Calculations on a (01-15)-oriented surface of TiNb₃Te₃I₅ [No. 160] with r²SCAN+rVV10 (remark: may be polar) yield a specific surface energy of 0.45 J/m².

Calculations on the (110) surface of Bi3SbS6 [Cmc21] (8.5 Å film) with WC (remark: doubtful: it includes the strain energy of another functional's geometry) yield a specific surface energy of 0.19 J/m².

Calculations on a (210)-oriented surface of barium technetium oxide BaTcO₃ [No. 221] with r²SCAN yield a specific surface energy of 1.54 J/m².

With r²SCAN, we obtain for a (0001)-oriented surface of thulium copper germanide TmCuGe [No. 194] (outermost layer half a plane of Tm, subsurface CuGe) a specific surface energy of 1.64 J/m².

With r²SCAN, we obtain for the (11-20) surface of CaGeO3 [R-3] (10.3 Å film) a specific surface energy of 0.86 J/m².

With r²SCAN, we obtain for a (0001)-oriented surface of strontium ruthenium tantalum oxide SrRuTaO₆ [No. 149] (outermost layer half a plane of Sr, subsurface 3 O) a specific surface energy of 0.87 J/m².

Calculations on a (20-1)-oriented surface of Sb₂Te₅ [No. 12] (outermost layer Te, subsurface Te and Sb) with r²SCAN+rVV10 yield a specific surface energy of 0.12 J/m².

Calculations on a (211)-oriented surface of palladium mercury arsenide PdHgAs [No. 139] with GGA-PBEsol yield a specific surface energy of 0.80 J/m².

With PET-MAD-S 1.6 (machine-learned potential), we obtain for the (10-10) surface of Mg6Pt2Ag [P-3m1] (8.0 Å film) a specific surface energy of 1.13 J/m².

With r²SCAN+rVV10, we obtain for a (001)-oriented surface of BiSb₇F₄₀ [No. 2] a specific surface energy of 0.14 J/m².

With r²SCAN+rVV10, we obtain for a (001)-oriented surface of Mg-In compound Mg₃In₄ [No. 139] a specific surface energy of 0.63 J/m².

With LDA, we obtain for a (001)-oriented surface of arsenopyrite-type rhodium diantimonide (12.0 Å film) (remark: doubtful: it includes the strain energy of another functional's geometry) a specific surface energy of 1.06 J/m².

With r²SCAN, we obtain for the (101) surface of Sc12Ni5In [Immm] (no spin) a specific surface energy of 1.41 J/m².

With r²SCAN, we obtain for a (021)-oriented surface of bismuth gallium oxide BiGaO₄ [No. 65] a specific surface energy of 0.91 J/m².

With GGA-PBEsol, we obtain for a (110)-oriented surface of CsCl-type caesium hydride [No. 221] (13.1 Å film) a specific surface energy of 0.19 J/m².

With r²SCAN, we obtain for the (101) surface of Mg4In2N [I41/amd] (ending in Mg over MgN, Mg and In) a specific surface energy of 0.87 J/m².

Calculations on a (221)-oriented surface of radium tin oxide Ra₃SnO [No. 221] with r²SCAN+rVV10 yield a specific surface energy of 0.64 J/m².

With r²SCAN, we obtain for a (10-10)-oriented surface of magnesia [No. 187] (remark: may be polar) a specific surface energy of 1.74 J/m². When MgO (Fm-3m) is measured, the mean surface energy is 1.15 J/m² (surface enthalpy, heat of solution).

Calculations on a (111)-oriented surface of L12 Ni₃In with r²SCAN yield a specific surface energy of 1.44 J/m².

With r²SCAN, we obtain for a (111)-oriented surface of Cr-Fe compound CrFe₃ [No. 221] a specific surface energy of 2.27 J/m².

Calculations on the (11-22) surface of BaPdWO6 [P312] (ending in O over 2 O) with r²SCAN yield a specific surface energy of 0.86 J/m².

Calculations on a (100)-oriented surface of antiperovskite Ho₃InN with r²SCAN yield a specific surface energy of 1.23 J/m².

With r²SCAN+rVV10, we obtain for a (11-20)-oriented surface of Hf-Zn compound HfZn₃ [No. 194] a specific surface energy of 1.74 J/m².

With r²SCAN, we obtain for the (101) surface of Hf4Ir2Pd2Sn2SbAs [C2] a specific surface energy of 1.84 J/m².